When Zr₂BN (space group No. 63) is calculated with PBEsol, the volume of the conventional unit cell is 201.5 Å³ and the number of atoms in the cell is 16.
We ran PBE on α-magnesium antimonide and found that its unit cell volume (Z = 1) is 133.1 Å³.
When the lanthanum iron cobalt boride LaFeCo₃B (space group No. 191) is calculated with r²SCAN, the cell volume (Z = 2) is 157.0 Å³.
When Sc3PtZn3Si2 (space group P-62m) is calculated with PET-MAD-S 1.6 (machine-learned potential), the unit cell volume (9 atoms) is 151.2 Å³.
When the titanium lead oxide Ti₈Pb₃O₄ (space group No. 12) is calculated with r²SCAN, the unit cell volume is 449.7 Å³ and the number of formula units Z is 2.
When Cd2Al5 (space group I4/mmm) is calculated with PBEsol, the volume of the conventional unit cell is 250.7 Å³ and the number of formula units Z is 2.
When intermetallic Cu₂Al (space group No. 139) is calculated with r²SCAN, the unit cell volume is 73.56 Å³ and the number of atoms in the cell is 6.
We ran r²SCAN on Mg6TiO8 (space group Fm-3m) and found that its cell volume V is 598.2 Å³ and its number of formula units Z is 4.
We ran PBE on face-centered cubic barium and found that its unit cell volume (4 atoms) is 255.1 Å³.
When Be₃PbS₂Se₂ (space group No. 160) is calculated with PET-OMat-S (machine-learned potential), the unit cell volume (hexagonal axes, 24 atoms) is 469.7 Å³.
We ran r²SCAN on intermetallic YIn₆ (space group No. 125) and found that its conventional cell volume (Z = 2) is 369.2 Å³.
When the titanium molybdenum arsenide TiMoAs₂ (space group No. 26) is calculated with r²SCAN, the cell volume (8 atoms) is 133.9 Å³.
When RbNbI₂Cl₄ (space group No. 2) is calculated with PET-OMAD-S (machine-learned potential), the unit cell volume (Z = 1) is 265.9 Å³.
When CsGaOSe (space group No. 25) is calculated with SevenNet-l3i5 (machine-learned potential), the conventional cell volume is 104.2 Å³, the number of formula units Z is 1 and the volume per atom is 26.05 Å³.
We ran r²SCAN on Mg2Cd4S4TeSe (space group Cm) and found that its cell volume V (Z = 2) is 638.7 Å³.
When intermetallic Co₄CuAgAl₂ (space group No. 65) is calculated with HSE06, the unit cell volume (Z = 2) is 214.8 Å³ and the volume per atom is 13.42 Å³.